Task: estimate the r2SCAN result for C15b NdMgNi4.
Answer: bare Drude plasma energy 3.33 eV, lowest plasmon frequency 10.81 eV, plasmonic quality factor −ε_1/ε_2 at 633 nm 0.57, solar absorptance of an opaque sample 38 %, luminous transmittance of a 10 nm thick film 28 % and mean imaginary part of the interband dielectric function from 800 to 2500 nm 50